Q: What does DFT (r2SCAN) give for SrNi2Pt3 (space group P6/mmm)?
A: The unit cell volume (Z = 1) is 101.4 Å³ and the volume per atom is 16.90 Å³.

Task: estimate the DFT (r2SCAN) result for Dy4PbSb3 (space group Pm-3m).
Answer: volume of the unit cell (Z = 1) 239.0 Å³ and volume per atom 29.88 Å³

Q: What does DFT (r2SCAN) give for CaMg31Ru32P32 (space group Cm)?
A: The conventional cell volume is 2811 Å³ and the number of formula units Z is 2.

Task: estimate the GAM result for HfAuAl (space group P-6m2).
Answer: volume of the unit cell 54.70 Å³ and number of formula units Z 1